When Ca2TiMnO6 in P4/mmm is calculated with GGA-PBEsol, the cell volume (10 atoms) is 107.8 Å³.
We ran AM05 on CsPH in P1 and found that its cell volume is 197.2 Å³ and its number of formula units Z is 2.
We ran r²SCAN on CaPdZnGa2 in I-4m2 and found that its cell volume (Z = 2) is 188.3 Å³.
When Co3NiSi8 in Cmmm is calculated with DFT-LDA, the cell volume V (Z = 2) is 297.0 Å³ and the volume per atom is 12.37 Å³.
When LiZr2Pt3As3 in Imm2 is calculated with r²SCAN+rVV10, the volume of the unit cell (18 atoms) is 339.5 Å³.
We ran DFT-LDA on CuAl in Pm-3m and found that its unit cell volume is 25.03 Å³, its number of formula units Z is 1 and its volume per atom is 12.52 Å³.
We ran GGA-PBEsol on YScTi2V2Ir4 in C222 and found that its unit-cell volume (20 atoms) is 355.9 Å³.
When NaAuPbSe2 in P2/c is calculated with MACE-MPA-0 (machine-learned potential), the cell volume V (Z = 2) is 284.6 Å³.
We ran HSE on Pb2SeO4F2 in C2/c and found that its cell volume is 563.5 Å³ and its number of atoms in the cell is 36.
We ran optB88-vdW on HfTaW4 in Cmmm and found that its volume of the unit cell (Z = 2) is 204.9 Å³ and its volume per atom is 17.08 Å³.
We ran r²SCAN on Co6HfSi4 in P-6m2 and found that its unit-cell volume is 127.3 Å³ and its number of formula units Z is 1.
When Pb3CdS4 in R-3m is calculated with GGA-PBEsol, the unit cell volume (hexagonal axes, Z = 3) is 578.2 Å³ and the volume per atom is 24.09 Å³.
We ran GGA-PBE on germanium (Ge) and found that its unit cell volume is 190.7 Å³, its number of atoms in the cell is 8 and its volume per atom is 23.84 Å³.
When Ni3ZnGaGe in P-6m2 is calculated with r²SCAN, the unit cell volume (6 atoms) is 82.68 Å³.
We ran GGA-PBEsol on MnNb35N18 in Cm and found that its conventional cell volume is 1416 Å³ and its number of formula units Z is 2.
We ran r²SCAN+U on tetragonal Ba2CoSi2O7 and found that its unit cell volume is 367.4 Å³, its number of formula units Z is 2 and its volume per atom is 15.31 Å³.